At the GGA-PBEsol level, FeTe (ferrous telluride) in No. 194 shows a net moment of 0.78 μB per atom.
At the r2SCAN+SOC level, a neutral Se-on-Te antisite (site 2 of 2) in Sn4SeTe3 in Cmmm (32-atom cell, from the pure elements) shows a defect formation energy of -0.32 eV.
At the r²SCAN level, HfNb3CN3 in No. 221 shows a density of states within about 0.2 eV of the Fermi level of 0.462 states/eV per atom.
At the r²SCAN level, Y2CSb in No. 166 shows a states at the Fermi level per eV per atom of its element (Y 4d) of 0.25, a states at the Fermi level per eV per atom of its element (C 2p) of 0.026, a states at the Fermi level per eV per atom of its element (Sb 5s) of 0.009 and a states at the Fermi level per eV per atom of its element (Sb 5p) of 0.46.
At the r²SCAN level, Nd6Pd13Zn4 in No. 229 shows a unscreened plasma energy of free electrons of 2.95 eV, a lowest plasmon of 10.72 eV, a plasmonic quality −ε1/ε2 at 633 nm of 0.22, a sunlight absorbed by an opaque piece of 44 %, a daylight through a 10 nm film of 29 % and a mean interband ε2 from 800 to 2500 nm of 38.
At the HSE06 with spin–orbit coupling level, holes in BaZnGe in No. 194 shows a Seebeck coefficient at 600 K (doping 1e+18 per cm³) of -2 μV/K, a Seebeck coefficient at 600 K (doping 1e+19 per cm³) of -2 μV/K and a Seebeck coefficient at 600 K (doping 1e+21 per cm³) of 26 μV/K.
According to r²SCAN, HfNi2Si2 in No. 139 has a mean linear thermal expansion (1000 K) of 10.1 ppm/K and a mean linear thermal expansion (1300 K) of 10.2 ppm/K.
At the r2SCAN+U+rVV10 level, K4Cu3Br10 in No. 139 shows a states at the Fermi level of 0.30 per eV per atom.
At the r²SCAN level, SrAgZn11 in No. 12 shows a states at the Fermi level per eV per atom of its element (Sr 4d) of 0.99, a states at the Fermi level per eV per atom of its element (Ag 4d) of 0.052 and a states at the Fermi level per eV per atom of its element (Zn 3d) of 0.007.
At the r²SCAN level, Sc2Rh5GeB2 in No. 127 shows a resistivity times mean free path along worst axis of 93.6 ×10⁻¹⁶ Ω m².
According to r2SCAN+rVV10, Cs3Tl2Te4 in No. 15 has a plasma frequency of 1.37 eV, a rms Fermi velocity of 3.24 ×10⁵ m/s, a resistivity times mean free path of 87.0 ×10⁻¹⁶ Ω m², a lowest plasma frequency of 0.15 eV, a highest plasma frequency of 2.32 eV and a resistivity times mean free path along best axis of 30.4 ×10⁻¹⁶ Ω m².
At the r2SCAN with spin–orbit coupling level, C6H9N3O5S in No. 9 shows a valence spin splitting of 1 meV and a conduction spin splitting of 0.00 meV.
At the r²SCAN level, Sr2AlTaO6 in I4/m shows a bulk modulus of 188 GPa.
According to r²SCAN, LaScS3 in No. 62 has a volume of 21.7 Å³ per atom.
At the r²SCAN level, YMn2AsN in Cmcm shows a largest spin moment within a sphere of 2.89 μB and a best other order less best altermagnet of -128 meV per magnetic atom.
According to r²SCAN, Y2AgAu3Al4 in P-4m2 has a plasma energy (a) of 5.8 eV and a plasma energy (c) of 4.5 eV.